Computed values

r²SCAN gives CuPAsN (space group I2₁2₁2₁) a unit-cell volume of 233.5 Å³ and a number of formula units Z of 4. vdW-DF-cx predicts that SnPb₅Si₂ (space group I4̄) has a unit-cell volume (16 atoms) of 564.4 Å³. rSCAN predicts that SnGe (space group Pmna) has a unit-cell volume (8 atoms) of 230.6 Å³ and a volume per atom of 28.82 Å³. r²SCAN gives Nb₃C (space group Cmcm) a unit-cell volume (16 atoms) of 231.4 Å³. revPBE+D3 predicts that CaTi2O4-type MgCr₂O₄ has a unit-cell volume (28 atoms) of 260.1 Å³ and a volume per atom of 9.290 Å³. r2SCAN+rVV10 predicts that GaSnTaS₅ (space group P3̄) has a unit-cell volume of 1383 Å³ and a number of formula units Z of 8. LDA gives MoRu2 (space group P-6m2) a unit-cell volume of 82.66 Å³ and a number of formula units Z of 2. GGA-PBE predicts that zinc-blende ZnSe (space group F4̄3m) has a unit-cell volume of 188.4 Å³ and a number of atoms in the cell of 8. r²SCAN gives antiperovskite Ca3SnO (space group Pm-3m) a unit-cell volume of 111.8 Å³, a number of formula units Z of 1 and a volume per atom of 22.35 Å³. HSE gives MgCd₂O₃ (space group Cc) a unit-cell volume (Z = 4) of 351.1 Å³ and a volume per atom of 14.63 Å³. vdW-DF gives Na₂SrSnBr₆ (space group R3) a unit-cell volume (hexagonal axes) of 1065 Å³ and a number of atoms in the cell of 30. r²SCAN predicts that Sc4Ta2C5 (space group P1) has a unit-cell volume (11 atoms) of 146.1 Å³. r²SCAN gives LaCu5P3 (space group Cmcm) a unit-cell volume of 537.1 Å³ and a number of formula units Z of 4. r2SCAN+rVV10 predicts that GdCoZnGa₃ (space group Cmcm) has a unit-cell volume (Z = 4) of 396.0 Å³. r²SCAN gives AlRuVO5 (space group P21/c) a unit-cell volume of 303.7 Å³, a number of formula units Z of 4 and a volume per atom of 9.490 Å³. r²SCAN gives ScAl₂N₃ (space group Imm2) a unit-cell volume (Z = 2) of 140.1 Å³. r2SCAN+rVV10+SOC predicts that CaSnF₆ (space group Fm3̄m) has a unit-cell volume (32 atoms) of 592.8 Å³. r²SCAN predicts that CsHgBrCl₂ (space group P2₁/m) has a unit-cell volume of 418.9 Å³ and a number of formula units Z of 2. r2SCAN+rVV10 predicts that Sc₂ZrSb₃ (space group I4/mmm) has a unit-cell volume of 298.9 Å³ and a number of atoms in the cell of 12. BLYP predicts that β-Ga2Se3 (space group Cc) has a unit-cell volume of 567.8 Å³ and a number of atoms in the cell of 20. r²SCAN predicts that LiTi4Ga5 (space group P4/m) has a unit-cell volume of 152.2 Å³ and a number of atoms in the cell of 10. GGA-PBEsol gives ReTe₂ (space group Pa3̄) a unit-cell volume (Z = 4) of 274.2 Å³. PET-OMat-S (machine-learned potential) gives SnB₂TiS₆ (space group R3̄) a unit-cell volume (hexagonal axes, Z = 3) of 611.0 Å³ and a volume per atom of 20.37 Å³. r²SCAN gives K2I3Cl (space group R-3m) a unit-cell volume (hexagonal axes) of 809.8 Å³ and a number of atoms in the cell of 18.